Simulation summary

With r²SCAN, we obtain for AlMn$_{2}$ (I4/mmm) an elongation of the Wulff shape of 1.07, a Wulff shape flatness of 1, a surface energy weighted by Wulff facet area fractions of 1.55 J/m², a formation energy of a 5 nm nanoparticle of -0.022 eV/atom and an equilibrium crystal shape (ECS) sphericity Ψ of 0.91.

Calculations on B$_{6}$Co$_{20}$Mn$_{3}$ (Fm-3m) with r²SCAN yield an elongation of the Wulff shape of 1, a Wulff shape flatness of 1, a surface energy weighted by Wulff facet area fractions of 2.49 J/m², a formation energy of a 5 nm nanoparticle of 0.055 eV/atom, an equilibrium crystal shape (ECS) sphericity Ψ of 0.98 and a relative area of the {100} form in the equilibrium morphology of 6 %.

With r²SCAN, we obtain for Ge$_{4}$Y$_{3}$ (Cmcm) an elongation of the Wulff shape of 1.04, a Wulff shape flatness of 1.05, a percentage of total facet area from the dominant form in the equilibrium morphology of 23 %, a surface energy weighted by Wulff facet area fractions of 1.027 J/m², a formation energy of a 5 nm nanoparticle of -0.689 eV/atom and an equilibrium crystal shape (ECS) sphericity Ψ of 0.95.

Calculations on MgCu2-type HfMo$_{2}$ with r²SCAN yield an elongation of the Wulff shape of 1, a Wulff shape flatness of 1, a surface energy weighted by Wulff facet area fractions of 2.898 J/m², a formation energy of a 5 nm nanoparticle of 0.230 eV/atom and an equilibrium crystal shape (ECS) sphericity Ψ of 0.98.

With r²SCAN+rVV10, we obtain for BrLa$_{5}$O$_{3}$Os$_{2}$Sb$_{2}$Si$_{2}$ (P4mm) an elongation of the Wulff shape of 1, a Wulff shape flatness of 4.97, a percentage of total facet area from the dominant form in the equilibrium morphology of 71 %, a surface energy weighted by Wulff facet area fractions of 0.59 J/m², a formation energy of a 5 nm nanoparticle of -1.930 eV/atom and an equilibrium crystal shape (ECS) sphericity Ψ of 0.62.